Simulation summary

At the PBEsol level, BaMgPd2Al2 [P-3m1] shows a unit cell volume of 130.4 Å³ and a number of atoms in the cell of 6. According to r2SCAN, Ti3CoZn [P21/m] has a unit cell volume of 152.9 Å³ and a number of formula units Z of 2. According to r2SCAN, CoNiPd [I4mm] has a unit cell volume of 73.20 Å³ and a number of atoms in the cell of 6. According to PBEsol, PdNi [R$\bar{3}$m] has a unit cell volume (hexagonal axes) of 76.48 Å³ and a number of atoms in the cell of 6. At the HSEsol level, Co2P [I4/mmm] shows a unit cell volume (Z = 2) of 63.62 Å³. At the r2SCAN0 level, HeCs$_{2}$SiF$_{6}$ [I4/mmm] shows a unit cell volume of 414.0 Å³, a number of formula units Z of 2 and a volume per atom of 20.70 Å³. According to PBEsol, Ba$_{2}$CrNbSO$_{5}$ [I4mm] (remark: not the ground state) has a unit cell volume (Z = 2) of 286.7 Å³ and a volume per atom of 14.34 Å³. According to r2SCAN, PdCo$_{2}$Si$_{6}$ [P$\bar{3}$m1] has a unit cell volume (9 atoms) of 121.7 Å³. According to HISS, Mo$_{8}$Pd [I4/mmm] has a unit cell volume (18 atoms) of 276.5 Å³ and a volume per atom of 15.36 Å³. According to PBEsol, MgCu2SiS2Te2 [C2] has a unit cell volume (Z = 2) of 357.0 Å³. According to HSE06, CsClF4 [C2/m] has a unit cell volume of 247.1 Å³ and a number of atoms in the cell of 12. According to r2SCAN, tetragonal GeS$_{2}$ [I$\bar{4}$2d] has a unit cell volume of 289.3 Å³ and a number of formula units Z of 4. At the PBEsol level, Zr$_{3}$Rh$_{2}$PdAl$_{2}$In [Amm2] shows a unit cell volume (Z = 2) of 315.6 Å³. At the r2SCAN+D4 level, ZrSb$_{3}$ [Pmc2$_{1}$] shows a unit cell volume (Z = 6) of 614.4 Å³. At the LDA level, NaYS$_{2}$ [R$\bar{3}$m] shows a unit cell volume (hexagonal axes, 12 atoms) of 254.4 Å³. According to PBEsol, GaBNP [P3m1] has a unit cell volume of 46.81 Å³, a number of atoms in the cell of 4 and a volume per atom of 11.70 Å³.